Simulation summary

| crystal | symmetry | system | functional | remark | result |
|---|---|---|---|---|---|
| Li2In2SiSe6 | Cc, monoclinic | fluorine dopant on a selenium site (FSe), 4a site (0.46, 0.25, 0.3), most favorable growth conditions for the defect | r2SCAN+rVV10 with HSE06 band edges | - | defect formation energy ΔH_D,q (q = +1, E_F = E_V) -0.34 eV; defect formation energy ΔH_D,q (q = -1, E_F = E_V) 3.91 eV |
| Co2MnS4 | P4122, tetragonal | - | hybrid DFT (HSE06) | - | computed E_g (one spin channel) 1.72 eV |
| AgBi2Se4 | C2/m, monoclinic | - | r2SCAN+rVV10 | - | Fermi-level density of states g(E_F) in the presence of SOC 0.67 per eV per atom |
| alpha-BiBr | C2/m, monoclinic | - | r2SCAN+rVV10 shifted to the HSE06 gap | - | refractive index at 589 nm in a direction 6° from the a axis 2.99; index of refraction along b at a wavelength of 589 nm 3.31; refractive index at 589 nm approximately along c* 3.50 |
| SrPd3B | I4mm, tetragonal | - | DFT (r2SCAN) | - | unscreened free-carrier plasma energy ħω_p 4.12 eV; smallest principal value of unscreened ħω_p 3.65 eV; onset of interband transitions 0.45 eV; fraction of incident sunlight absorbed by an opaque specimen 46 %; visible transmittance T_vis at a film thickness of 10 nm 23 %; hyperbolic bandwidth 0.00 eV |
| TiMo3N4 | P-3m1, trigonal | - | DFT (LDA) | doubtful: the average over energy may be far from the value at the Fermi level itself, and can even change the other way | DOS within ~0.2 eV of E_F 0.411 states/eV per atom |
| YSc2HfS6 | R3 | - | hybrid DFT (HSE06) | - | largest sphere-integrated Sc moment magnitude 0.18 μ_B; largest sphere-integrated Hf moment magnitude 0.16 μ_B |
| Cs2NaFe(CN)6 | P21/c, monoclinic | - | hybrid DFT (HSE06) | - | high-frequency dielectric constant 2.43; refr. index 1.56; optical anisotropy Δn 0.016; optical reflectivity at photon energies below E_g 0.047; electronic polarisability 24.1 Å³ per formula unit |
| LaY2Pd | Pnma, orthorhombic | - | DFT (r2SCAN) | - | B_0 48 GPa |
| LiNpCl6 | R-3 | - | r2SCAN+rVV10 | - | mean atomic volume 25.1 Å3/atom |
| (114)-oriented Sr2Cr3As2O2 surface | I4/mmm, tetragonal | terminated by half a layer of Cr over SrAs | DFT (r2SCAN) | - | local magnetic moment of the topmost Cr atoms 3.07 μ_B |
| rhombohedral GeSb2Te4(0001) with an α-Zn2SiO4(21-31) overlayer | - | - | r2SCAN+rVV10 | - | interfacial work of separation 0.451 J m-2; shortest distance across the interface 2.66 Å; interface dipole 1.04 eV |
| Hf2MoGa5 | I4/mmm, tetragonal | - | DFT (r2SCAN) | - | worst-axis resistivity scaling figure of merit ρ_0 × λ 17.6 ×10⁻¹⁶ Ω m² |
| ZnPdScO4 | C2/c, monoclinic | - | DFT (r2SCAN) | - | distance to the convex hull 84 meV atom⁻¹; cohesive energy E_c 4.96 eV/atom; density ρ 5.69 g cm⁻³ |
| Dy2ScInO | P4/mmm, tetragonal | - | hybrid DFT (HSE06) | - | mean atomic volume 20.5 Å3/atom |
| PdAl4Si | R-3m | (0001) surface | DFT (r2SCAN) | - | surface energy γ 1.30 J m-2 |
| CrSi2-type TaGe2 | - | - | DFT (LDA) | - | magnetic moment per atom 0.00 μB per atom |
| FrAgUSe3 | Cmcm | - | r2SCAN+rVV10 | - | magnitude of the U spin magnetic moment with spin-orbit coupling 1.88 μ_B; total spin magnetization with SOC 1.89 μB per formula unit |
| KH2PO4 | P-1 | holes | r2SCAN with spin–orbit coupling | The holes are so heavy that they may hop rather than move in bands, which the calculation assumes | maximum power factor divided by relaxation time at 300 K 3.5 ×10¹⁰ W/(m K² s); maximum power factor divided by relaxation time at 600 K 3.3 ×10¹⁰ W/(m K² s); maximum power factor divided by relaxation time at 900 K 2.9 ×10¹⁰ W/(m K² s) |
| YAu4In | P4/mmm | - | DFT (r2SCAN) | - | hyperbolic bandwidth 0.00 eV; ⟨ε_2^inter⟩ (800–2500 nm) 46 |
| BaAgInSe3 | P21/m, monoclinic | - | r2SCAN+rVV10 | - | B/G ratio 2.09; longitudinal sound velocity v_L 3.37 km s⁻¹; v_t 1.82 km s⁻¹; Debye sound velocity v_D 2.03 km s⁻¹; characteristic Debye temperature Θ 203 K; glass limit of κ_lat 0.44 W/m-K |
| Na2Zn(SeO4)2·2H2O | P-1, triclinic | - | DFT (r2SCAN) | - | r2SCAN band gap before spin-orbit correction 4.10 eV |
| (110)-oriented Rb2MgCdF6 surface | Fm-3m, cubic | d_slab = 9.0 Å | hybrid DFT (HSE06) | - | computed bandgap energy 4.91 eV |
| InBr2 | Pnna, orthorhombic | - | r2SCAN+rVV10 | - | electron effective mass m_e* along the b direction 0.63 m_0; electron effective mass along a 0.65 m_0; electron effective mass along the c axis 0.92 m_0 |